Computed values

Cd8Mg7PbSe8Te8 in P1, No. 1 / HSEsol / cell volume (32 atoms) 977.0 Å³ / volume per atom 30.53 Å³
silver aluminium sulfide in P3m1, No. 156 / r2SCAN meta-GGA / volume of the conventional unit cell 73.17 Å³ / number of atoms in the cell 4
Ba2O6PbTi in P4/mmm, No. 123 / HSE06 hybrid DFT / unit cell volume (10 atoms) 140.8 Å³ / volume per atom 14.08 Å³
O16Pt4S3Se in Imm2, No. 44 / SevenNet-0 (machine-learned potential) (remark: doubtful: it relaxed to a cell whose proportions differ from the given one's by over 8%) / volume of the conventional unit cell 637.3 Å³ / number of atoms in the cell 48